Calculated properties

| formula | space group | method | vibrational free energy (50 K) [meV/atom] | vibrational free energy (100 K) [meV/atom] | vibrational free energy (200 K) [meV/atom] | vibrational free energy (298 K) [meV/atom] | vibrational free energy (600 K) [meV/atom] | vibrational free energy (1000 K) [meV/atom] |
|---|---|---|---|---|---|---|---|---|
| cubic As7Ga8N | F-43m | r2SCAN | 36 | 33 | 15 | -12 | -138 | -364 |
| Mn2GaAl | Pmmm | r2SCAN | 38 | 36 | 22 | -2 | -117 | -330 |
| trigonal GaPSSi | P3m1 | r2SCAN+rVV10 | 50 | 48 | 36 | 15 | -88 | -283 |
| ZnScInF6 | P312 | r2SCAN | 42 | 38 | 20 | -8 | -133 | -356 |
| tetragonal Co4Ga5Mn | P4/mmm | r2SCAN | 35 | 32 | 17 | -9 | -130 | -350 |
| trigonal O2SSeSr2Zn2 | P3m1 | r2SCAN | 39 | 36 | 19 | -8 | -132 | -355 |
| monoclinic K3NpO4(OH)2·2H2O | P21/c | r2SCAN | 140 | 137 | 127 | 110 | 27 | -129 |
| triclinic CuCdCl4·4H2O | P-1 | r2SCAN+rVV10 | 164 | 162 | 151 | 133 | 50 | -104 |
| tetragonal Ca2F2Te | I4/mmm | r2SCAN | 36 | 33 | 17 | -10 | -134 | -357 |
| rhombohedral GeO3Sn | R-3 | r2SCAN+rVV10 | 70 | 68 | 59 | 43 | -42 | -210 |
| hexagonal Au3C6Cs2N6Na | P63/mmc | r2SCAN | 79 | 73 | 52 | 23 | -104 | -324 |
| ZnNiScO4 | C2/c | r2SCAN+U | 67 | 66 | 59 | 44 | -36 | -199 |